DFT results

When FrK2Hg3Sb2 (space group R-3m) is calculated with PET-MAD-S 1.6 (machine-learned potential) (remark: without LO-TO splitting), the highest phonon wavenumber at q = 0 (without LO–TO splitting) is 132 cm^-1.
When potassium cadmium tin sulfide (K2CdSnS4) (space group C2, monoclinic) is calculated with r²SCAN+D3(BJ) (remark: without LO-TO splitting), the highest phonon wavenumber at q = 0 (without LO–TO splitting) is 357 cm^-1.
We ran r²SCAN+rVV10 on rubidium platinum selenide (Rb2PtSe2) (space group Immm, orthorhombic) (remark: without LO-TO splitting) and found that its highest phonon wavenumber at q = 0 (without LO–TO splitting) is 215 cm^-1.
When Nb3RuC2N2 (space group P3m1, trigonal) is calculated with MACE-MPA-0 (machine-learned potential) (remark: without LO-TO splitting), the highest phonon wavenumber at q = 0 (without LO–TO splitting) is 518 cm^-1.
When intermetallic VIrNi (space group P63/mmc, hexagonal) is calculated with r2SCAN (remark: without LO-TO splitting), the highest phonon wavenumber at q = 0 (without LO–TO splitting) is 283 cm^-1.
When TmO2H2Cl (space group P21/m, monoclinic) is calculated with r²SCAN+rVV10 (remark: without LO-TO splitting), the highest phonon wavenumber at q = 0 (without LO–TO splitting) is 3690 cm^-1.
We ran PET-MAD-S 1.6 (machine-learned potential) on Cd4ZnS4Te (space group Imm2) (remark: without LO-TO splitting) and found that its highest phonon wavenumber at q = 0 (without LO–TO splitting) is 288 cm^-1.
We ran r2SCAN on langasite-type TaAl3Sr3Si2O14 (remark: without LO-TO splitting) and found that its highest phonon wavenumber at q = 0 (without LO–TO splitting) is 1001 cm^-1.
When SnPbSSe (space group R-3m, rhombohedral) is calculated with PBEsol (remark: without LO-TO splitting), the highest phonon wavenumber at q = 0 (without LO–TO splitting) is 224 cm^-1.
When dicalcium germanide (Ca2Ge) (space group Fm-3m, cubic) is calculated with PBEsol (remark: without LO-TO splitting), the highest phonon wavenumber at q = 0 (without LO–TO splitting) is 190 cm^-1.
When intermetallic LaGa2 (space group P6/mmm, hexagonal) is calculated with HISS (remark: without LO-TO splitting), the highest phonon wavenumber at q = 0 (without LO–TO splitting) is 256 cm^-1.
When MgCdZn5O7 (space group R3m) is calculated with r2SCAN (remark: without LO-TO splitting), the highest phonon wavenumber at q = 0 (without LO–TO splitting) is 649 cm^-1.